DFT results

TlBH4 (Pnma) | DFT (r2SCAN) | density 4.70 g/cm³ | energy above competing phases 5 meV/atom | cohesive energy 3.02 eV/atom
SrPdO3 (Pm-3m, #221) | DFT (r2SCAN) | density 6.43 g/cm³ | cohesive energy 4.35 eV/atom | states at Fermi level 0.88 per eV per atom
KNb2Se4 (Pmm2, #25) | r2SCAN+rVV10 | density 5.07 g/cm³ | energy above competing phases -37 meV/atom | cohesive energy 4.82 eV/atom | states at Fermi level 0.37 per eV per atom
CsTaS3 (Pna21) | r2SCAN+rVV10 | density 4.90 g/cm³ | energy above competing phases -41 meV/atom | cohesive energy 5.04 eV/atom
Cr2O3F (P1) | r2SCAN+U | density 4.79 g/cm³ | energy above competing phases 30 meV/atom | states at Fermi level 0.09 per eV per atom
YIr2P2 (P-3m1) | DFT (r2SCAN) | density 10.32 g/cm³ | cohesive energy 6.10 eV/atom | states at Fermi level 0.45 per eV per atom
CaMgSi (Pnma, #62) | LAK | density 2.27 g/cm³ | energy above competing phases -77 meV/atom
Cs2LiScCl6 (Fm-3m) | r2SCAN+rVV10 | density 3.35 g/cm³ | energy above competing phases -21 meV/atom | cohesive energy 3.99 eV/atom
CsPO3 (C2221, #20) | DFT (r2SCAN) | density 3.65 g/cm³ | energy above competing phases 22 meV/atom | cohesive energy 4.95 eV/atom
HgSO4 (Pmn21, #31) | DFT (r2SCAN) | density 6.39 g/cm³ | energy above competing phases -65 meV/atom | cohesive energy 3.60 eV/atom; vs experiment: density 6.5 g/cm³
Sr9Dy4Ga2O18 (P-3c1, #165) | hybrid DFT (HSE06) | density 6.36 g/cm³ | energy above competing phases 70 meV/atom
CrFeCo2B2 (Fmm2, #42) | DFT-PBE | density 7.70 g/cm³ | energy above competing phases 60 meV/atom | cohesive energy 5.54 eV/atom | states at Fermi level 0.75 per eV per atom
EuIn2 (P-3m1, #164) | DFT-PBE | density 7.41 g/cm³ | energy above competing phases 30 meV/atom | cohesive energy 2.66 eV/atom | states at Fermi level 0.63 per eV per atom
LiBiSCl2 (Cmcm, #63) | DFT (r2SCAN) | density 4.74 g/cm³ | energy above competing phases 43 meV/atom | cohesive energy 3.14 eV/atom
CaBeC2 (Amm2) | DFT (r2SCAN) | density 2.59 g/cm³ | cohesive energy 5.27 eV/atom | states at Fermi level 0.31 per eV per atom
CrP4 (C2/c, #15) | r2SCAN+rVV10 | density 3.80 g/cm³ | cohesive energy 3.92 eV/atom